DFT results

With r2SCAN, we obtain for the (110) surface of KAu4Sn2 (I4/mcm) (remark: on (110), C next to Au and K, H to Au) a barrier to splitting gaseous CH4 in r2SCAN of 1.959 eV, a barrier to splitting adsorbed CH4 in r2SCAN of 2.08 eV, a transition-state energy for splitting CH4 in r2SCAN of 1.96 eV and an energy of CH4's fragments side by side in r2SCAN of 1.31 eV.